With TASK, we obtain for Ta₂Li₂SeTe₃ [P3m1, no. 156] (at 1 GPa) (remark: doubtful) an effective mass of electrons of 0.40 m₀.